DFT results

Calculations on Pd<sub>4</sub>Au<sub>3</sub> (Immm) with r²SCAN yield a resistivity–mean free path product along the worst axis of 14.0 ×10⁻¹⁶ Ω m². Calculations on La<sub>2</sub>Pd<sub>3</sub>AgSb<sub>4</sub> (P-4m2) with r²SCAN yield an imaginary part of the dielectric constant due to interband transitions at 0.5 eV of 61, an imaginary part of the dielectric constant due to interband transitions at 0.75 eV of 35, an imaginary part of the dielectric constant due to interband transitions at 1 eV of 23, an imaginary part of the dielectric constant due to interband transitions at 1.25 eV of 16, an imaginary part of the dielectric constant due to interband transitions at 1.5 eV of 15 and an imaginary part of the dielectric constant due to interband transitions at 2 eV of 19. With PBE0, we obtain for Lu on Hf's site next to Sr on Hf's site in monoclinic HfO2 (P21/c) (remark: the host may rearrange around Lu_Hf–Sr_Hf(0); the host may rearrange around Sr_Hf(+1)) a complex binding energy for (Lu<sub>Hf</sub>–Sr<sub>Hf</sub>)<sup>0</sup> formed from Lu<sub>Hf</sub><sup>-</sup> + Sr<sub>Hf</sub><sup>+</sup> (positive = bound) of 0.80 eV. With r2SCAN with spin–orbit coupling, we obtain for free holes in Li<sub>2</sub>Nb<sub>4</sub>O<sub>11</sub> (C2/m) (remark: The holes are so heavy that they may hop rather than move in bands, which the calculation assumes) a thermoelectric power at 900 K and a carrier density of 1e+18 cm⁻³ of 808 μV K⁻¹, a thermoelectric power at 900 K and a carrier density of 1e+19 cm⁻³ of 609 μV K⁻¹, a thermoelectric power at 900 K and a carrier density of 1e+20 cm⁻³ of 411 μV K⁻¹ and a thermoelectric power at 900 K and a carrier density of 1e+21 cm⁻³ of 213 μV K⁻¹. Calculations on Ba<sub>3</sub>Cu<sub>2</sub>Sn<sub>7</sub> (Cmmm) with r²SCAN yield an unscreened plasma frequency of 3.40 eV, an RMS Fermi velocity of 5.52 ×10⁵ m/s, a ρλ of 25.5 ×10⁻¹⁶ Ω m², a minimum plasma frequency of 2.36 eV, a max. plasma freq. of 3.97 eV and an electrical resistivity times electron mean free path (ρ·λ) for transport along the best axis of 19.7 ×10⁻¹⁶ Ω m². Calculations on copper in an interstitial position (Cu<sub>i</sub>) in BaSr<sub>2</sub>O<sub>3</sub> (P-3m1) with the study of a defect (r2SCAN, against HSE06's band edges) yield a defect formation energy at mid-gap under the most favorable growth conditions of 2.53 eV and an interstitial formation energy at mid-gap (elemental reference) of 2.53 eV. With r²SCAN, we obtain for ScAu<sub>5</sub>Zn<sub>4</sub> (P4/mmm) an imaginary part of the dielectric constant due to interband transitions at 3 eV of 11 and an imaginary part of the dielectric constant due to interband transitions at 5 eV of 4.4. Calculations on Sc<sub>2</sub>Au<sub>2</sub>SnSi (Pm) with r²SCAN yield a calculated E<sub>g</sub>^dir (with SOC) of 0.18 eV. With r²SCAN, we obtain for Cu2O (Cmcm) a NN Cu–O separation of 1.85 angstrom. Calculations on a silicon–silicon defect pair (Si<sub>Ga</sub>–Si<sub>Ga</sub>) in GaAs (gallium(III) arsenide) with r²SCAN yield a complex binding energy for (Si<sub>Ga</sub>–Si<sub>Ga</sub>)<sup>2+</sup> formed from Si<sub>Ga</sub><sup>+</sup> + Si<sub>Ga</sub><sup>+</sup> (positive = bound) of -0.30 eV. Calculations on Tl<sub>4</sub>Ce<sub>3</sub>ScS<sub>8</sub> (R-3m) with r2SCAN+rVV10 shifted to the HSE06 gap yield an ordinary refractive index at 589 nm of 2.73 and a refractive index n<sub>c</sub> at 589 nm of 2.69. With r²SCAN, we obtain for Er<sub>2</sub>Be<sub>2</sub>GeO<sub>7</sub> (P-42<sub>1</sub>m) a phonon frequency ω of the mode with the highest Raman intensity of 866 1/cm, an area % of the strongest Raman peak of 31, a scattering efficiency of the strongest Raman-active phonon of 53 ×10⁻⁹ per cm per sr, a Raman scattering efficiency integrated over the whole spectrum of 170 ×10⁻⁹ per cm per sr and an average ion-clamped dielectric constant of 3.52.